With r²SCAN, we obtain for orthorhombic BaCu2Ga [Pmmn] a principal component of the electric field gradient at the barium site of -13.6 ×10²¹ V/m², an asymmetry parameter η of the Ba EFG tensor of 0.25, a Ba quadrupolar coupling magnitude of 77.7 MHz, a frequency of the uppermost Ba NQR line of 39.3 MHz, a principal component of the electric field gradient at the copper site of 6.28 ×10²¹ V/m² and an asymmetry parameter η of the Cu EFG tensor of 0.18.
With r2SCAN+U, we obtain for orthorhombic AgCuVO4 [Pnma] a principal component of the electric field gradient at the vanadium site of -3.69 ×10²¹ V/m², an asymmetry parameter η of the V EFG tensor of 0.78, a V quadrupolar coupling magnitude of 4.64 MHz and a frequency of the uppermost V NQR line of 0.931 MHz.
Calculations on tetragonal ZrRh5In2 [I4/mmm] with r²SCAN yield a principal component of the electric field gradient at the zirconium site of -0.73 ×10²¹ V/m², an asymmetry parameter η of the Zr EFG tensor of 0.00, a Zr quadrupolar coupling magnitude of 3.09 MHz, a frequency of the uppermost Zr NQR line of 0.927 MHz, a principal component of the electric field gradient at the indium site of -5.16 ×10²¹ V/m² and an asymmetry parameter η of the In EFG tensor of 0.00.
With r2SCAN+rVV10, we obtain for C3H4CuN3S [P21/c] a principal component of the electric field gradient at the copper site of -3.83 ×10²¹ V/m², an asymmetry parameter η of the Cu EFG tensor of 0.97, a Cu quadrupolar coupling magnitude of 20.4 MHz, a frequency of the uppermost Cu NQR line of 11.7 MHz, a principal component of the electric field gradient at the sulfur site of 21.3 ×10²¹ V/m² and an asymmetry parameter η of the S EFG tensor of 0.24.
With r²SCAN, we obtain for MnPd14Zn [Amm2] a principal component of the electric field gradient at the manganese site of 2.10 ×10²¹ V/m², an asymmetry parameter η of the Mn EFG tensor of 0.86, a Mn quadrupolar coupling magnitude of 16.7 MHz, a frequency of the uppermost Mn NQR line of 4.52 MHz, a principal component of the electric field gradient at the zinc site of -1.62 ×10²¹ V/m² and an asymmetry parameter η of the Zn EFG tensor of 0.96.
Calculations on Ag2BiZnF8 [P2/m] with r²SCAN yield a principal component of the electric field gradient at the zinc site of 5.30 ×10²¹ V/m², an asymmetry parameter η of the Zn EFG tensor of 0.63, a Zn quadrupolar coupling magnitude of 15.6 MHz and a frequency of the uppermost Zn NQR line of 4.39 MHz.
With r²SCAN, we obtain for Sc6As2PTe3 [C2/m] a principal component of the electric field gradient at the arsenic site of 0.63 ×10²¹ V/m², an asymmetry parameter η of the As EFG tensor of 0.57, an As quadrupolar coupling magnitude of 4.76 MHz, a frequency of the uppermost As NQR line of 2.50 MHz, a principal component of the electric field gradient at the phosphorus site of -0.44 ×10²¹ V/m² and an asymmetry parameter η of the P EFG tensor of 0.15.
Calculations on monoclinic Hf3RhGe3 [C2/m] with r²SCAN yield a principal component of the electric field gradient at the rhodium site of 6.02 ×10²¹ V/m² and an asymmetry parameter η of the Rh EFG tensor of 0.12.